Calculated properties

Sr2RuGa (#160), +1.5% biaxial strain parallel to (0001) | rev-vdW-DF2 (remark: without LO-TO splitting) | highest phonon wavenumber at q = 0 (without LO–TO splitting) 213 cm-1
C2HgN2Se2 (#14) | r2SCAN+D3(BJ) (remark: without LO-TO splitting) | highest phonon wavenumber at q = 0 (without LO–TO splitting) 2192 cm-1